First-principles data

r2SCAN run on Pt8Mn2P in P4/mmm finished: mean Bader atomic volume of manganese = 9.7 Å3, mean Bader atomic volume of platinum = 17.0 Å3, mean Bader atomic volume of phosphorus = 10.8 Å3
r2SCAN run on TiHfCAs in P63mc finished: Ti–C nearest-neighbor distance = 2.24 Å, Hf–C nearest-neighbor distance = 2.29 Å, Ti–As nearest-neighbor distance = 2.59 Å
r2SCAN run on NiBaS2 in P4/nmm finished: density = 4.82 g/cc; vs measured: density 4.94 g/cm³ (tetragonal, single crystal, directly measured density)
r2SCAN run on Ga4InHgSe8 in P-42m, ε_biax = -1% in the (001) plane finished: strain energy Es = 0.444 meV per atom, average in-plane stress (tensile positive) = 0.473 GPa